| Crystal | Symmetry | Method | Result |
|---|---|---|---|
| Nb5Fe | P4/mmm | PET-OMat-S (machine-learned potential) | unit-cell volume 102.5 Å³; number of atoms in the cell 6; volume per atom 17.08 Å³ |
| Li2HgSiSe4 | I-4 | PBEsol | unit-cell volume 382.6 Å³; number of formula units Z 2 |